At the DFT-HSE06 level, KCsLiVTe4 (I-4) shows an electron effective mass of 1.53 m_0.

At the r2SCAN+rVV10 level, C6H6BrCuNO4 (P2_1/c) shows an electron effective mass of 35.00 m_0.

According to r2SCAN+U, CoMnO4 (P-1) has an electron effective mass of 0.46 m_0.

At the r2SCAN+rVV10 level, Na2Se2 (P-62m) shows an electron effective mass of 0.26 m_0.

According to HISS, VFe4AlSi2 (R-3m) has an electron effective mass of 1.34 m_0.

According to DFT-PBEsol, CaZn5Te6 (P3m1) has an electron effective mass of 0.10 m_0.

At the r2SCAN+rVV10 level, W3MoSe8 (P-6m2) shows an electron effective mass of 0.74 m_0.

At the r2SCAN+U level, Ba4YCo3O12 (Cm) shows an electron effective mass of 8.70 m_0.

At the PBEsol+D3(BJ) level, CsRbLi4Cl6 (C2/m) shows an electron effective mass of 0.43 m_0.

According to DFT-r2SCAN, Li2CaNbF8 (I-4) has an electron effective mass of 8.60 m_0.

At the r2SCAN+rVV10 level, TlGdTe2 (R-3m) shows an electron effective mass of 0.90 m_0.

At the r2SCAN+U+rVV10 level, CsNiIrBr6 (P312) shows an electron effective mass of 20.00 m_0.

At the TM level, Zn2SeS (P-4m2) ((3,3) superlattice) shows an electron effective mass of 0.14 m_0.

According to DFT-r2SCAN, IrTa(PO4)3 (P1) has an electron effective mass of 18.00 m_0.

According to EV93, Li4Ag3AuS4 (C2/m) has an electron effective mass of 0.66 m_0.

At the DFT-PBEsol level, BaSn2Te3 (C2/c) shows an electron effective mass of 0.30 m_0.

At the AM05 level, HfZr2SnO8 (P-42m) shows an electron effective mass of 0.96 m_0.

At the r2SCAN+rVV10 level, RbTcBr5 (C2/c) shows an electron effective mass of 0.75 m_0.

According to DFT (LDA), C9H8ClNO3 (P-1) (3 GPa) has an electron effective mass of 2.53 m_0.

At the DFT (LDA) level, Lu2TeH4 (R-3m) (remark: doubtful: the gap is so narrow that the bands may be inverted) shows an electron effective mass of 0.58 m_0.

According to r2SCAN+D3(BJ), ZnCdAl2Br8 (P1) has an electron effective mass of 0.62 m_0.

According to DFT-r2SCAN, Pb4CdSTe4 (R-3m) has an electron effective mass of 0.19 m_0.

At the r2SCAN+rVV10 level, C22H22N4 (P-1) shows an electron effective mass of 5.90 m_0.

According to DFT-r2SCAN, Ba3UN4 (Fmm2) has an electron effective mass of 4.80 m_0.

At the TASK level, rock-salt ZnO (-0.5% axial strain in the [111] direction) shows an electron effective mass of 0.24 m_0. Experiment gives unstrained ZnO (wurtzite, P63mc) an electron mass of 0.27 m_e.

According to r2SCAN+rVV10, AuInTe2 (I-42m) has an electron effective mass of 0.30 m_0.

According to rev-vdW-DF2, CCl2F3I (Cmce) (+1.2% axial strain in the [001] direction) has an electron effective mass of 3.03 m_0.

According to DFT-r2SCAN, NaMg2AlF8 (Cmmm) has an electron effective mass of 0.55 m_0.

At the DFT-r2SCAN level, Ca2PN3 (Cmc21) (remark: doubtful) shows an electron effective mass of 0.81 m_0.

According to GLLB-SC, Cd2HgZnS4 (Pm) (ε_biax = +1.5% in the (001) plane) has an electron effective mass of 0.14 m_0.

According to r2SCAN+rVV10, Rb2ZnCrS4 (Fddd) has an electron effective mass of 5.80 m_0.

At the DFT-PBEsol level, CsO2Cl (Cmcm) (+1.5% biaxial strain in the (100) plane) shows an electron effective mass of 0.83 m_0.